DFT results

NbWSi (Fmmm, orthorhombic), constrained to the HfWSi lattice by PBEsol+DMFT → γel 7.137 mJ/(mol K²)
Mg₃Rh₂Si (Fd3̄m, cubic) by r2SCAN → distance to the convex hull 0.0 meV/atom, atomization energy per atom 4.06 eV atom⁻¹, N(EF) 0.48 per eV per atom, Sommerfeld parameter γ from the bare DOS at EF 6.84 mJ/(mol K²), D_calc 5.28 g/cc
BaNiTeO6 (P312) by r²SCAN+U → Cv (T = 50 K) 28.8 J/(mol K), Cv (T = 100 K) 64.8 J/(mol K), Cv (T = 200 K) 125.1 J/(mol K), Cv (T = 298 K) 163.8 J/(mol K), Cv (T = 600 K) 205.2 J/(mol K), Cv (T = 1000 K) 216.9 J/(mol K)
Sc₄CSeS₂ (P2/m, monoclinic) by r2SCAN → distance to the convex hull 50 meV/atom, atomization energy per atom 5.77 eV atom⁻¹, N(EF) 0.33 per eV per atom, Sommerfeld parameter γ from the bare DOS at EF 6.16 mJ/(mol K²), D_calc 4.04 g/cc
Co₂RhTe₆ (C2/m, monoclinic) by r2SCAN → distance to the convex hull 14 meV/atom, atomization energy per atom 3.42 eV atom⁻¹, N(EF) 0.25 per eV per atom, Sommerfeld parameter γ from the bare DOS at EF 5.31 mJ/(mol K²), D_calc 7.98 g/cc, heat of formation with spin-orbit effects included -0.247 eV atom⁻¹
Ti₆In₂Si (P6̄2m, hexagonal) by r2SCAN → distance to the convex hull 44 meV/atom, atomization energy per atom 4.52 eV atom⁻¹, N(EF) 0.68 per eV per atom, Sommerfeld parameter γ from the bare DOS at EF 14.40 mJ/(mol K²), D_calc 5.56 g/cc
MgZnZrO₄ (Imma, orthorhombic) by r2SCAN → S_vib(50 K) 6.3 J/(mol K), S_vib(100 K) 27.3 J/(mol K), S_vib(200 K) 79.8 J/(mol K), S_vib(298 K) 128.1 J/(mol K), S_vib(600 K) 233.8 J/(mol K), S_vib(1000 K) 319.2 J/(mol K)
ScV₂Fe₉ (R3̄m, rhombohedral) by r2SCAN → distance to the convex hull 100 meV/atom, atomization energy per atom 4.63 eV atom⁻¹, N(EF) 0.57 per eV per atom, Sommerfeld parameter γ from the bare DOS at EF 16.1 mJ/(mol K²), D_calc 6.76 g/cc
Am2PoO2 (I4/mmm) by r2SCAN → distance to the convex hull 0.0 meV/atom, atomization energy per atom 5.12 eV atom⁻¹, N(EF) 0.61 per eV per atom, Sommerfeld parameter γ from the bare DOS at EF 7.25 mJ/(mol K²), D_calc 11.27 g/cc, heat of formation with spin-orbit effects included -2.681 eV atom⁻¹
Sr₈InSn₂ (C2/m, monoclinic) by r2SCAN → distance to the convex hull 60 meV/atom, atomization energy per atom 2.59 eV atom⁻¹, N(EF) 0.37 per eV per atom, Sommerfeld parameter γ from the bare DOS at EF 9.6 mJ/(mol K²), D_calc 3.84 g/cc, heat of formation with spin-orbit effects included -0.477 eV atom⁻¹
Ni8In2P (P4/mmm) by r2SCAN → distance to the convex hull 31 meV/atom, atomization energy per atom 4.35 eV atom⁻¹, N(EF) 0.52 per eV per atom, Sommerfeld parameter γ from the bare DOS at EF 13.5 mJ/(mol K²), D_calc 8.95 g/cc
Rh₄Ni (I4/m, tetragonal) by PBEsol+DMFT → γel 22.660 mJ/(mol K²)
MgNi2Al (P4/mmm) by PBEsol+DMFT → γel 5.708 mJ/(mol K²)
germanium antimonide (GeSb) (R3̄m, rhombohedral) by r²SCAN+rVV10 → distance to the convex hull 99 meV/atom, atomization energy per atom 3.33 eV atom⁻¹, N(EF) 0.09 per eV per atom, Sommerfeld parameter γ from the bare DOS at EF 0.44 mJ/(mol K²), D_calc 5.53 g/cc, heat of formation with spin-orbit effects included 0.101 eV atom⁻¹
TiNb₂Mn₃ (P4/mmm, tetragonal), -0.5% uniaxial deformation along [100] by PBEsol+DMFT → γel 20.700 mJ/(mol K²)
CoAu2Sn4 (C2/m) by PBEsol+DMFT → γel 9.093 mJ/(mol K²)